* Ca2In (space group I4/mmm): AM05 calculated energy band gap 0.00 eV
* cubic Si (110)/orthorhombic La3TaO7 (001) heterointerface: r2SCAN+rVV10 with HSE06 band edges valence-band edge of Si above that of La3TaO7 3.29 eV, conduction-band edge of Si above that of La3TaO7 -0.522 eV
* CsRbZnS (space group F-43m): GGA-PBEsol softest optical mode frequency at q = 0 (negative if unstable) 56.39 cm-1, mean electronic dielectric constant ε_∞ 6.594, mean long-wavelength refractive index 2.568, birefringence Δn (n_e − n_o) 0.000
* LuSbI6 (space group C2), 121Sb Mössbauer spectrum: r2SCAN+rVV10 Sb isomer shift δ (vs. InSb) -8.46 mm/s, e²qQ for Sb 0.56 mm/s, principal component of the electric field gradient at the antimony site -1.28 ×10²¹ V/m², EFG asymmetry parameter η at the Sb site 0.20